Calculations on n-type carriers in CuK<sub>2</sub>Cl<sub>3</sub> (Pnma) with HSE06 + SOC yield a (S²σ/τ)_max at T = 300 K of 2.7 ×10¹⁰ W/(m K² s), a (S²σ/τ)_max at T = 600 K of 8.1 ×10¹⁰ W/(m K² s) and a (S²σ/τ)_max at T = 900 K of 14 ×10¹⁰ W/(m K² s).
With DFT-r2SCAN, we obtain for Al<sub>3</sub>OsGd<sub>3</sub>Ge<sub>2</sub> (P-62m) a magnitude of e²qQ/h at the Al site of 13.1 MHz, a highest NQR transition frequency for Al of 3.85 MHz, a Ge-site V<sub>zz</sub> of -8.85 ×10²¹ V/m², a (V<sub>xx</sub> − V<sub>yy</sub>)/V<sub>zz</sub> at the Ge site of 0.00, a magnitude of e²qQ/h at the Ge site of 41.9 MHz and a highest NQR transition frequency for Ge of 6.99 MHz.
With DFT-r2SCAN, we obtain for VTi<sub>2</sub>Si<sub>2</sub> (P4/mbm) ([110] axis strained uniaxially by -0.5%) (remark: without LO-TO splitting) a highest-frequency Γ mode without LO–TO splitting of 496 1/cm.
With DFT-r2SCAN, we obtain for Sn<sub>2</sub>LiNaS<sub>4</sub> (Fmm2) a volume of 22.3 Å^3/atom.
With HSE06 + SOC, we obtain for p-type transport in AlBiO<sub>3</sub> (Pcca) an absolute Seebeck coefficient S(T = 600 K) at doping level N = 1e+18 cm⁻³ of 701 uV/K, an absolute Seebeck coefficient S(T = 600 K) at doping level N = 1e+19 cm⁻³ of 503 uV/K, an absolute Seebeck coefficient S(T = 600 K) at doping level N = 1e+20 cm⁻³ of 308 uV/K and an absolute Seebeck coefficient S(T = 600 K) at doping level N = 1e+21 cm⁻³ of 134 uV/K.
With r2SCAN+rVV10 shifted to the HSE06 gap, we obtain for ZnTbCsSe<sub>3</sub> (Cmcm) a refractive index along the a axis at 589 nm of 2.47, a refractive index n<sub>b</sub> at 589 nm of 2.33 and an index of refraction for c-polarized light (589 nm) of 2.48.
With DFT-r2SCAN, we obtain for a (110)-oriented surface of W<sub>4</sub>VTa<sub>3</sub> (P4/mmm) (film thickness 9.0 Å) a surface energy γ of 3.04 J m⁻².
With DFT-r2SCAN, we obtain for In<sub>3</sub>Ni<sub>2</sub>Mg<sub>4</sub> (C2/m) a hyperbolic spectral bandwidth Δ(ħω) of 0.00 eV and an average imaginary part of the interband relative permittivity (800–2500 nm) of 43.
With DFT-r2SCAN, we obtain for Zr6RuSb2 (P-62m) a volume-normalised absorption cross-section of a small spherical particle in water over 400–700 nm of 15 μm²/μm³ and a volume-normalised absorption cross-section of a small spherical particle in water over 700–1350 nm of 4.9 μm²/μm³.
Calculations on chalcopyrite InCuS<sub>2</sub> (I-42d) (300 K) with DFT-r2SCAN yield a lattice thermal conductivity of 9.1 W m⁻¹ K⁻¹, an isotopically pure lattice thermal conductivity of 9.2 W m⁻¹ K⁻¹, a lattice thermal conductivity at a grain size of 100 nm of 3.7 W m⁻¹ K⁻¹, a phonon thermal diffusivity D<sub>ph</sub> of 5.1 mm²/s, an isochoric volumetric heat capacity of 1.79 MJ/(m³ K) and a heat-capacity-weighted phonon–phonon linewidth in per cent of frequency of 1.8. In experiments on it, the thermal conductivity is 0.037 W/(cm K), or 3.7 W/(m K) (chalcopyrite).
With r2SCAN+rVV10, we obtain for Ag2SnTe2S (Cmc21) a density of 5.80 g cm⁻³, a ΔE vs. competing phases of 70 meV/atom and a cohesive energy of the solid of 3.12 eV/atom.
Calculations on CdMgTe<sub>2</sub> (Pmc2<sub>1</sub>) with r2SCAN+rVV10 yield a phonon cutoff frequency of 280 1/cm, an ω<sub>LO</sub>,max at Γ of 280 1/cm, an arithmetic mean of the phonon frequencies of 130 1/cm, a θ<sub>D</sub> (from mean phonon frequency) of 250 K, a largest gap in the phonon spectrum of 79 1/cm and a zero-point energy of 24.2 meV/atom.
Calculations on Ho<sub>2</sub>PbS<sub>4</sub> (Pnma) with DFT-r2SCAN yield a mean vibrational wavenumber of the Pb sublattice of 48 1/cm, a mean vibrational wavenumber of the Ho sublattice of 104 1/cm and a mean vibrational wavenumber of the S sublattice of 220 1/cm.
With DFT-r2SCAN, we obtain for PdNb<sub>8</sub> (I4/mmm) a Fermi-level density of states of 0.83 per eV per atom.
Calculations on AlTi4N3 (P63/mmc) with r2SCAN + SOC (remark: The undoped crystal's own electrons and holes change the coefficient by 10 μV/K or more up to 10²¹ per cm³ at 300 K, up to 10²¹ at 600 K and up to 10²¹ at 900 K, and the second set's often at heavier doping and lower temperature too. Those values, of which some even have their sign reversed, hang on the overlap, and on giving electrons and holes the same relaxation time. r2SCAN can close a real gap. HSE06 gives these bands no gap) yield a Seebeck coefficient along a at zero doping and T = 300 K of -14 uV/K, a Seebeck coefficient along a at zero doping and T = 600 K of -45 uV/K and a Seebeck coefficient along a at zero doping and T = 900 K of -57 uV/K.
With DFT-r2SCAN, we obtain for Pt<sub>2</sub>Pd<sub>6</sub>V<sub>3</sub> (P-1) a magnitude of the spin contribution to the vanadium magnetic moment in the presence of SOC of 1.51 μ_B.
Calculations on K<sub>3</sub>NO<sub>4</sub> (Pnma) with DFT-r2SCAN yield a strongest infrared line wavenumber of 904 1/cm, an infrared intensity I<sub>IR</sub> of the strongest IR-active phonon of 652 km/mol, a total intensity of the IR-active modes of 2960 km/mol and a maximum polar-mode LO frequency ω<sub>LO</sub> of 972 1/cm.
Calculations on p-type transport in C<sub>2</sub>H<sub>8</sub>NNaO<sub>6</sub>P<sub>2</sub> (P-1) with HSE06 + SOC yield an absolute Seebeck coefficient S(T = 900 K) at doping level N = 1e+18 cm⁻³ of 762 uV/K, an absolute Seebeck coefficient S(T = 900 K) at doping level N = 1e+19 cm⁻³ of 563 uV/K, an absolute Seebeck coefficient S(T = 900 K) at doping level N = 1e+20 cm⁻³ of 365 uV/K and an absolute Seebeck coefficient S(T = 900 K) at doping level N = 1e+21 cm⁻³ of 168 uV/K.
With PET-OMat-S (machine-learned potential), we obtain for the (101) surface of Ni8P (I4/mmm) (9.4 Å film) a surface energy γ of 2.20 J m⁻².
Calculations on C12H24Cl2CuN4O18Sr2 (P-1) with r2SCAN+rVV10 yield a number of 3d electrons per copper atom in filled states of 9.2, a mean energy of the filled copper 3d states measured from the valence band edge of -2.28 eV, a number of 2p electrons per carbon atom in filled states of 2.1, a mean energy of the filled carbon 2p states measured from the valence band edge of -5.88 eV, a number of 2p electrons per oxygen atom in filled states of 4.9 and a mean energy of the filled oxygen 2p states measured from the valence band edge of -4.01 eV.
Calculations on Va<sub>As</sub> in In<sub>2</sub>CdGeAs<sub>4</sub> (I-42m) with DFT-HSE06 yield an E(+/0) - E<sub>VBM</sub> of 0.47 eV and an E<sub>CBM</sub> - E(+/0) of 0.00 eV.
Calculations on PtTl<sub>2</sub>As<sub>2</sub>S<sub>6</sub> (P-3) with r2SCAN+rVV10 yield a m<sub>e</sub>* of 0.82 m₀.
With r2SCAN with HSE06 band edges, we obtain for Al<sub>Sn</sub> in SnGeO<sub>4</sub> (Cmmm) (remark: further charges may be stable) a spectral width of the emission at T = 300 K (e⁻ capture, initial q = 0) of 0.69 eV.
Calculations on Rb4Ce3USe8 (R-3m) with r2SCAN+rVV10 shifted to the HSE06 gap yield a refractive index at 589 nm (E ⊥ c) of 2.21 and an index of refraction for c-polarized light (589 nm) of 2.22.